{"formula": "GaAl₂BP₄", "sg": "P3m1, #156", "xc": "DFT (LDA)", "unit-cell volume (8 atoms) [Å³]": 143.0}
{"formula": "Ti₄RuAg", "sg": "P4/mmm, #123", "xc": "r²SCAN+SOC", "unit-cell volume (6 atoms) [Å³]": 97.21}
{"formula": "CsSrF3", "sg": "Pm-3m", "xc": "PET-OMat-S (machine-learned potential)", "unit-cell volume [Å³]": 112.7, "number of formula units Z": 1}
{"formula": "YGaN₂", "sg": "C2/m, #12", "xc": "DFT-r2SCAN", "unit-cell volume (Z = 6) [Å³]": 299.1}
{"formula": "LaScCo₂C₂", "sg": "P-4m2, #115", "xc": "DFT-PBEsol", "unit-cell volume (Z = 1) [Å³]": 86.82}
{"formula": "zinc-blende SiGe", "sg": "F-43m", "xc": "SevenNet-0 (machine-learned potential)", "unit-cell volume [Å³]": 175.3, "number of formula units Z": 4}
{"formula": "In₂GaN₃", "sg": "Pm, #6", "xc": "SOGGA11", "unit-cell volume (12 atoms) [Å³]": 170.0}
{"formula": "Mn₃O₄F₂", "sg": "P4₂/mnm, #136", "xc": "r²SCAN+U", "unit-cell volume (Z = 2) [Å³]": 188.3, "volume per atom [Å³]": 10.46}